Compound & Space group & Theory & L* & CIELAB a* & Color parameter b* & C* value in CIELAB color space \\
\hline
CaYNiO4 & I4mm & r2SCAN+U & 38 & 13 & -9 & 16 \\
tetragonal LaAuIn₆ & P4/mmm & DFT-r2SCAN & 84 & 0.00 & -2 & 2 \\
tetragonal CuSn₂ & I4/mcm & DFT-r2SCAN & 92 & 0.00 & 1 & 1 \\
orthorhombic Ti₂Sn₃ & Cmce & DFT-r2SCAN & 78 & 0.00 & 3 & 3 \\
tetragonal YNi₄Sb₂ & P4₂/mnm & DFT-r2SCAN & 75 & 0.00 & 7 & 7 \\
hexagonal CaTiSe₃ & P6₃/mmc & r2SCAN+rVV10 & 61 & 6 & -3 & 6 \\
TaNb4Sn & C2/m & DFT-r2SCAN & 79 & 0.00 & 4 & 4 \\
monoclinic MgAu₅ & C2/m & DFT-r2SCAN & 85 & 6 & 18 & 19 \\
GdRuC2 & Cmcm & DFT-r2SCAN & 75 & -3 & 2 & 3 \\
monoclinic YAu₃Ga₂ & C2/m & DFT-r2SCAN & 83 & 0.00 & 5 & 5 \\
trigonal Ni₄Cu₃Ga₂ & P-3m1 & DFT-r2SCAN & 80 & 1 & 8 & 8 \\
orthorhombic ordered TiGa₁.₅Al₀.₅ & Cmmm & DFT-r2SCAN & 78 & -3 & 3 & 4 \\